{"formula": "HgCdIn2I4", "sg": "C2/m", "xc": "r2SCAN+rVV10", "field gradient Vzz (Cd) [×10²¹ V/m²]": -2.76, "field gradient's asymmetry (Cd)": 0.93, "field gradient Vzz (In) [×10²¹ V/m²]": 4.14, "field gradient's asymmetry (In)": 0.41, "quadrupole coupling size (In) [MHz]": 77.3, "highest NQR line (In) [MHz]": 12.7}
{"formula": "Al₈Hf₃Y", "sg": "R3m", "xc": "DFT-r2SCAN", "field gradient Vzz (Y) [×10²¹ V/m²]": -0.84, "field gradient's asymmetry (Y)": 0.00}
{"formula": "AsFrO₂", "sg": "Pbcm", "xc": "DFT-r2SCAN", "field gradient Vzz (Fr) [×10²¹ V/m²]": -16.0, "field gradient's asymmetry (Fr)": 0.32, "field gradient Vzz (As) [×10²¹ V/m²]": -32.0, "field gradient's asymmetry (As)": 0.23, "quadrupole coupling size (As) [MHz]": 241, "highest NQR line (As) [MHz]": 122}
{"formula": "AuPt₂Zr", "sg": "I4/mmm", "xc": "DFT-r2SCAN", "field gradient Vzz (Zr) [×10²¹ V/m²]": -2.98, "field gradient's asymmetry (Zr)": 0.00, "quadrupole coupling size (Zr) [MHz]": 12.7, "highest NQR line (Zr) [MHz]": 3.81}
{"formula": "1T-zirconium(IV) telluride", "xc": "r2SCAN+rVV10", "field gradient Vzz (Zr) [×10²¹ V/m²]": -4.24, "field gradient's asymmetry (Zr)": 0.00, "quadrupole coupling size (Zr) [MHz]": 18.0, "highest NQR line (Zr) [MHz]": 5.41, "field gradient Vzz (Te) [×10²¹ V/m²]": -2.02, "field gradient's asymmetry (Te)": 0.00}
{"formula": "SiTeV", "sg": "P4/nmm", "xc": "r2SCAN+rVV10", "field gradient Vzz (V) [×10²¹ V/m²]": -2.68, "field gradient's asymmetry (V)": 0.02, "quadrupole coupling size (V) [MHz]": 3.37, "highest NQR line (V) [MHz]": 0.722, "field gradient Vzz (Si) [×10²¹ V/m²]": -3.44, "field gradient's asymmetry (Si)": 0.05}
{"formula": "CuO₁₂P₃TiZn", "sg": "R3c", "xc": "DFT-r2SCAN", "field gradient Vzz (Cu) [×10²¹ V/m²]": 1.53, "field gradient's asymmetry (Cu)": 0.00, "quadrupole coupling size (Cu) [MHz]": 8.16, "highest NQR line (Cu) [MHz]": 4.08, "field gradient Vzz (Zn) [×10²¹ V/m²]": -2.54, "field gradient's asymmetry (Zn)": 0.00}
{"formula": "MgN₄Ta₂", "sg": "Cmcm", "xc": "DFT-r2SCAN", "field gradient Vzz (Mg) [×10²¹ V/m²]": 1.93, "field gradient's asymmetry (Mg)": 0.26, "quadrupole coupling size (Mg) [MHz]": 9.30, "highest NQR line (Mg) [MHz]": 2.75, "field gradient Vzz (Ta) [×10²¹ V/m²]": -9.45, "field gradient's asymmetry (Ta)": 0.66}
{"formula": "CsHO₇S₂", "sg": "P1̄", "xc": "DFT-r2SCAN", "field gradient Vzz (Cs) [×10²¹ V/m²]": -3.13, "field gradient's asymmetry (Cs)": 0.83, "quadrupole coupling size (Cs) [MHz]": 0.260, "highest NQR line (Cs) [MHz]": 0.052, "field gradient Vzz (H) [×10²¹ V/m²]": 2.34, "field gradient's asymmetry (H)": 0.15}
{"formula": "CeS₁₂Tl₄U₃", "sg": "Im3̄m", "xc": "r2SCAN+rVV10", "field gradient Vzz (Tl) [×10²¹ V/m²]": 0.85, "field gradient's asymmetry (Tl)": 0.01}
{"formula": "CoIr₉W₂", "sg": "P4/mmm", "xc": "DFT-r2SCAN", "field gradient Vzz (W) [×10²¹ V/m²]": 1.02, "field gradient's asymmetry (W)": 0.23, "field gradient Vzz (Co) [×10²¹ V/m²]": 5.73, "field gradient's asymmetry (Co)": 0.31, "quadrupole coupling size (Co) [MHz]": 58.2, "highest NQR line (Co) [MHz]": 12.4}
{"formula": "AcFr₂I₆Na", "sg": "Fm3̄m", "xc": "r2SCAN+rVV10", "field gradient Vzz (Fr) [×10²¹ V/m²]": 0.00, "field gradient Vzz (Na) [×10²¹ V/m²]": 0.00, "field gradient Vzz (Ac) [×10²¹ V/m²]": 0.00, "field gradient Vzz (I) [×10²¹ V/m²]": 6.54, "field gradient's asymmetry (I)": 0.00, "quadrupole coupling size (I) [MHz]": 109}
{"formula": "Ni₂SiTa₃", "sg": "Fd3̄m", "xc": "DFT-r2SCAN", "field gradient Vzz (Ta) [×10²¹ V/m²]": -22.7, "field gradient's asymmetry (Ta)": 0.04, "quadrupole coupling size (Ta) [MHz]": 1743, "highest NQR line (Ta) [MHz]": 373, "field gradient Vzz (Ni) [×10²¹ V/m²]": -0.85, "field gradient's asymmetry (Ni)": 0.00}
{"formula": "BaO₈P₂Pu", "sg": "C2/m", "xc": "r2SCAN+U", "field gradient Vzz (Ba) [×10²¹ V/m²]": -13.9, "field gradient's asymmetry (Ba)": 0.04, "quadrupole coupling size (Ba) [MHz]": 79.2, "highest NQR line (Ba) [MHz]": 39.6, "field gradient Vzz (P) [×10²¹ V/m²]": -2.89, "field gradient's asymmetry (P)": 0.23}
{"formula": "Pt₄Si₄Sr", "sg": "I422", "xc": "DFT-r2SCAN", "field gradient Vzz (Sr) [×10²¹ V/m²]": 10.0, "field gradient's asymmetry (Sr)": 0.00, "quadrupole coupling size (Sr) [MHz]": 73.8, "highest NQR line (Sr) [MHz]": 12.3, "field gradient Vzz (Si) [×10²¹ V/m²]": 1.45, "field gradient's asymmetry (Si)": 0.26}
{"formula": "Ti2Pd3", "sg": "Cmcm", "xc": "DFT-r2SCAN", "field gradient Vzz (Ti) [×10²¹ V/m²]": 1.02, "field gradient's asymmetry (Ti)": 0.27, "quadrupole coupling size (Ti) [MHz]": 6.07, "highest NQR line (Ti) [MHz]": 1.29}
{"formula": "MgMnN₂", "sg": "R3̄m", "xc": "DFT-r2SCAN", "field gradient Vzz (Mg) [×10²¹ V/m²]": -0.22, "field gradient's asymmetry (Mg)": 0.03, "quadrupole coupling size (Mg) [MHz]": 1.04, "highest NQR line (Mg) [MHz]": 0.313, "field gradient Vzz (Mn) [×10²¹ V/m²]": -0.37, "field gradient's asymmetry (Mn)": 0.64}
{"formula": "CoGa2TiO6", "sg": "R3", "xc": "r2SCAN+U", "field gradient Vzz (Co) [×10²¹ V/m²]": 9.75, "field gradient's asymmetry (Co)": 0.00, "quadrupole coupling size (Co) [MHz]": 99.1, "highest NQR line (Co) [MHz]": 21.2, "field gradient Vzz (Ti) [×10²¹ V/m²]": 2.77, "field gradient's asymmetry (Ti)": 0.00}
{"formula": "BaPt2Ge", "sg": "Pnma", "xc": "DFT-r2SCAN", "field gradient Vzz (Ba) [×10²¹ V/m²]": -6.62, "field gradient's asymmetry (Ba)": 0.02, "quadrupole coupling size (Ba) [MHz]": 37.8, "highest NQR line (Ba) [MHz]": 18.9, "field gradient Vzz (Ge) [×10²¹ V/m²]": -6.14, "field gradient's asymmetry (Ge)": 0.23}
{"formula": "Co₂LaSi", "sg": "Cmcm", "xc": "DFT-r2SCAN", "field gradient Vzz (La) [×10²¹ V/m²]": 3.58, "field gradient's asymmetry (La)": 0.93, "quadrupole coupling size (La) [MHz]": 17.8, "highest NQR line (La) [MHz]": 3.47, "field gradient Vzz (Si) [×10²¹ V/m²]": 0.66, "field gradient's asymmetry (Si)": 0.11}
{"formula": "H₄LiNa₂Rh", "sg": "Cmcm", "xc": "DFT-r2SCAN", "field gradient Vzz (Na) [×10²¹ V/m²]": 0.97, "field gradient's asymmetry (Na)": 0.27, "quadrupole coupling size (Na) [MHz]": 2.45, "highest NQR line (Na) [MHz]": 1.24, "field gradient Vzz (Li) [×10²¹ V/m²]": 0.175, "field gradient's asymmetry (Li)": 0.82}
{"formula": "CsF₃Tl₂", "sg": "Pmc2₁", "xc": "r2SCAN+rVV10", "field gradient Vzz (Cs) [×10²¹ V/m²]": -5.53, "field gradient's asymmetry (Cs)": 0.86, "quadrupole coupling size (Cs) [MHz]": 0.459, "highest NQR line (Cs) [MHz]": 0.090}
{"formula": "F₂RuY₂", "sg": "I4/mmm", "xc": "DFT-r2SCAN", "field gradient Vzz (F) [×10²¹ V/m²]": 3.83, "field gradient's asymmetry (F)": 0.00}
{"formula": "Sc3Se", "sg": "Cmcm", "xc": "DFT-r2SCAN", "field gradient Vzz (Se) [×10²¹ V/m²]": -6.06, "field gradient's asymmetry (Se)": 0.20}